Simulation summary

Na2AlFeO4 (P2/m)
functional: r²SCAN
mean distance from the Al site to its 6 nearest neighbours: 1.953 Å